Computed values

Calculations on ZnAgHfMg (F-43m, no. 216) with r2SCAN meta-GGA (remark: doubtful: two programs disagree under PBEsol) yield an electron-phonon interaction constant lambda of 0.323.